{"compound": "NbRuCa2O6", "space_group": "P2_1/m", "method": "r2SCAN", "net magnetic moment μ [μ_B/atom]": 0.10}
{"compound": "1T-titanium diselenide", "method": "HSE06+D3", "bulk modulus [GPa]": 46}